Computed values

* CsScH2As2O8 (P21/c, No. 14): r2SCAN effective electron mass at 4° to the a direction 0.48 m_0, electron effective mass m_e* along the b direction 0.57 m_0, conduction-band effective mass at 4° from the normal to the (001) plane 0.69 m_0
* Sr2BiIrO6 (R-3, No. 148): r2SCAN in-plane electron effective mass m*_ab 5.4 m_0, effective electron mass in the c direction 12 m_0
* Ba4LaRu3O12 (Cm, No. 8): r2SCAN electron effective mass m_e* along the b direction 4.0 m_0, conduction-band effective mass at 5° from the normal to the (001) plane 36 m_0
* Y2O2(SeO4) (I41/acd, No. 142): r2SCAN in-plane electron effective mass m*_ab 0.90 m_0, effective electron mass in the c direction 0.73 m_0
* Sr2CaAs2 (Ibam, No. 72): r²SCAN+rVV10 effective mass of electrons along the crystallographic a axis 0.21 m_0, effective electron mass in the c direction 0.22 m_0, electron effective mass m_e* along the b direction 0.38 m_0
* C8H10N4O4S (P-1, No. 2): r²SCAN+rVV10 effective electron mass at 7° to the a direction 1.9 m_0, m_e* at 8° from b 7.3 m_0
* HfP2O7 (Pnnm): r2SCAN electron effective mass m_e* along the b direction 0.73 m_0, effective electron mass in the c direction 0.80 m_0, effective mass of electrons along the crystallographic a axis 1.1 m_0
* Rb2ThBr4F2 (C2/m, No. 12): r²SCAN+rVV10 electron effective mass m_e* along the b direction 1.4 m_0, electron effective mass at 16° from [10−1] 1.8 m_0, electron effective mass at 22° from [101] 13 m_0
* Tl2AgIn3F12 (R-3m): r2SCAN in-plane electron effective mass m*_ab 2.4 m_0, effective electron mass in the c direction 1.3 m_0
* Hg2PuF8 (C2, No. 5): r2SCAN effective mass of electrons along the crystallographic a axis 23 m_0, electron effective mass m_e* along the b direction 28 m_0, electron effective mass perpendicular to the ab plane 31 m_0
* Mg2Mn3O7 (P-1): r²SCAN+U electron effective mass at 12° from [11−1] 1.0 m_0, conduction-band effective mass 25° off the bc-plane normal 1.7 m_0, electron effective mass at 10° from [011] 1.9 m_0
* Ca2Sn (dicalcium stannide) (Pnma, No. 62): r2SCAN electron effective mass m_e* along the b direction 0.14 m_0, effective electron mass in the c direction 0.62 m_0, effective mass of electrons along the crystallographic a axis 0.66 m_0